Calculated properties

- Pt14Te25 (P3): r2SCAN+rVV10 net magnetic moment 0.00 μB per formula unit